First-principles data

Q: What does r²SCAN give for Li₂MgUS₄ in P2/m, monoclinic?
A: The magnetization is 0.15 T.

Q: What does r2SCAN+rVV10 give for BaSb₂P in C2/m, monoclinic?
A: The C11 is 56.8 GPa, the C12 is 24.9 GPa, the C13 is 23.2 GPa, the C22 is 65.4 GPa, the C23 is 24.3 GPa and the C33 is 64.4 GPa.

Task: estimate the r²SCAN result for Zr2NiZn3 in P63/mmc.
Answer: magnetization 0.24 T and P(E_F) 28 %

Q: What does r²SCAN give for RhIrPt2 in R3m?
A: The CIE 1976 lightness is 91, the colour parameter a* is -1, the b* (CIELAB color) is 2 and the CIELAB chroma C* is 3.

Task: estimate the r²SCAN result for Si(110) covered by Er₃Si₅, with O segregation.
Answer: areal energy density of the interface -1.01 J/m²

Q: What does r²SCAN give for NiSi₆₄ in R3̄m, rhombohedral?
A: The mean Bader charge on nickel atoms is -0.28 e and the mean Bader charge on silicon atoms is 0.00 e.

Q: What does HSE06 give for SrPb₅Te₆ in C2/m, monoclinic?
A: The lowest zone-centre optic mode frequency (negative when imaginary) is 25.74 1/cm.

Task: estimate the r²SCAN result for Y₃CuGeS₇ in P6₃, hexagonal.
Answer: in-plane (ab) hole effective mass 0.98 m0 and m_h* (∥ c) 3.5 m0

Task: estimate the r2SCAN+rVV10 result for C₁₀H₁₀Cl₂N₂Si in P1̄, triclinic.
Answer: nitrogen 2p occupation number per atom 3.5, nitrogen 2p band centre (filled states only, valence band top at zero) -5.41 eV, hydrogen 1s occupation number per atom 0.8, hydrogen 1s band centre (filled states only, valence band top at zero) -4.74 eV, silicon 3p occupation number per atom 1.8 and silicon 3p band centre (filled states only, valence band top at zero) -3.39 eV

Task: estimate the GW (G₀W₀@r2SCAN) result for SnTa₂O₆ in C2/m, monoclinic.
Answer: computed smallest valence-to-conduction band separation at the same k-point 4.42 eV, Z factor at the valence band edge 0.78, renormalisation factor Z at the conduction-band minimum 0.80, computed band-gap energy (incl. SOC) 3.95 eV and computed min. direct gap (incl. SOC) 4.39 eV

Q: What does r²SCAN give for CaMo₄Au₂ in R3̄m, rhombohedral?
A: The total magnetic moment per atom is 0.00 μB per atom.

Task: estimate the SevenNet-l3i5 (machine-learned potential) result for InB₃N₄ in Cm, monoclinic.
Answer: incompressibility 155 GPa

Q: What does r²SCAN give for Sn2Pb2SSeTe2 in R3m (2 + 2 superlattice)?
A: The average volume per atom is 30.4 Å3/atom.

Task: estimate the r²SCAN result for RuPS in P2₁, monoclinic.
Answer: incompressibility 180 GPa

Q: What does r²SCAN give for PmUSn₃ in C2/m, monoclinic (remark: 4f moments left out; the magnetic order is undecided)?
A: The maximum on-site magnetic moment is 2.80 Bohr magnetons, the magnetization is 0.28 T and the absolute DOS spin polarization at E_F is 28 %.

Task: estimate the r2SCAN+U result for SrCrAsO₆ in P312, trigonal.
Answer: incompressibility 116 GPa

Task: estimate the r2SCAN+rVV10 shifted to the HSE06 gap result for Tl₂US₄ in Pbam, orthorhombic.
Answer: zero-frequency electronic refractive index 2.89, optical permittivity ε_opt 8.37, real part of the complex refractive index at 589 nm 3.67, Δn(λ → ∞) 0.133, double refraction for 589 nm light 0.720 and direct absorption onset at α = 1 μm⁻¹ 1.62 eV

Q: What does r²SCAN give for a CdSbO₂Cl(110) slab in P2₁/m, monoclinic (t_film = 13.2 Å)?
A: The computed minimum direct energy gap is 2.969 eV.

Task: estimate the r2SCAN+rVV10 result for Bi₂O(SeO₃)Se in P2₁, monoclinic.
Answer: average volume per atom 16.9 Å3/atom

Q: What does r²SCAN give for TiMn in Pm3̄m, cubic?
A: The average volume per atom is 13.9 Å3/atom.

Task: estimate the r²SCAN result for MnNiPdPt in Pmmm, orthorhombic.
Answer: magnetization 1.14 T and P(E_F) -33 %

Task: estimate the GW (G₀W₀@r2SCAN) result for BaGeSi₃O₉ in P6̄c2, hexagonal.
Answer: computed E_gap 7.36 eV

Task: estimate the r2SCAN + SOC result for n-type carriers in luzonite-type In₃GaAs₄ in P4̄3m, cubic (remark: The undoped crystal's own electrons and holes change the coefficient by 10 μV/K or more up to 10¹⁸ per cm³ at 600 K and up to 10¹⁸ at 900 K, and the second set's often at heavier doping and lower temperature too. Those values hang on the gap, and on giving electrons and holes the same relaxation time. r2SCAN usually makes a gap too narrow. HSE06 gives these bands a gap of 0.48 eV).
Answer: thermoelectric power (TEP) at 900 K with doping of 1e+18 per cubic centimetre -111 μV/K and thermoelectric power (TEP) at 900 K with doping of 1e+19 per cubic centimetre -101 μV/K

Q: What does r²SCAN give for Mg₃Pd₂Al₇ in R3̄m, rhombohedral?
A: The N(E_F) is 0.37 per eV per atom.

Task: estimate the r²SCAN result for Mg₄NiSb in Cmce, orthorhombic.
Answer: current spin polarization P (majority minus minority) 0.00 %, lowest Drude plasma frequency in any crystal direction 2.45 eV, maximum plasma frequency over all directions 4.80 eV, ρλ product 17.5 10⁻¹⁶ Ω m², ρ_0λ along the optimal transport axis 13.3 10⁻¹⁶ Ω m² and worst-axis ρλ product 47.4 10⁻¹⁶ Ω m²

Q: What does r²SCAN give for FeCoSi₂ in Cm, monoclinic?
A: The N(E_F) is 0.40 per eV per atom.

Task: estimate the B3LYP result for Ba8Sr7Bi8MgIn8O48 in P1.
Answer: D_calc 7.03 g/cm3 and energy relative to the most stable decomposition products 28 meV atom⁻¹

Task: estimate the r²SCAN result for Y₃Rh₂AgIn₃ in P6̄2m, hexagonal.
Answer: indium 5s occupation number per atom 1.2, DOS-weighted average of E − E_F over occupied In 5s states -5.92 eV, indium 5p occupation number per atom 2.3 and DOS-weighted average of E − E_F over occupied In 5p states -2.44 eV

Q: What does r2SCAN + SOC give for n-type carriers in Be₂SnGeP₄ in I4̄, tetragonal?
A: The thermoelectric power (TEP) at 300 K with doping of 1e+18 per cubic centimetre is -442 μV/K, the thermoelectric power (TEP) at 300 K with doping of 1e+19 per cubic centimetre is -250 μV/K, the thermoelectric power (TEP) at 300 K with doping of 1e+20 per cubic centimetre is -102 μV/K and the thermoelectric power (TEP) at 300 K with doping of 1e+21 per cubic centimetre is -43 μV/K.

Task: estimate the r2SCAN+rVV10 shifted to the HSE06 gap result for C₁₄H₁₈Cl₄ in P2₁/c, monoclinic.
Answer: refractive index for 589 nm light polarised parallel to the b-axis 1.70, index of refraction at 589 nm along a principal axis tilted 3° from a 1.74 and refractive index n for 589 nm light polarised almost normal to the a–b plane 1.78

Task: estimate the MACE-MPA-0 (machine-learned potential) result for Zn₅SeTe₄ in I4̄m2, tetragonal.
Answer: average volume per atom 28.6 Å3/atom

Task: estimate the r²SCAN result for SrPdIn in Pbcm.
Answer: bare Drude plasma energy 3.45 eV, minimum Drude plasma frequency over polarization directions 1.61 eV, position of the lowest plasmon resonance 9.96 eV, plasmonic quality factor −ε_1/ε_2 at 633 nm 0.54, absorptance averaged over the solar spectrum in the opaque limit 37 % and VLT (10 nm film) 33 %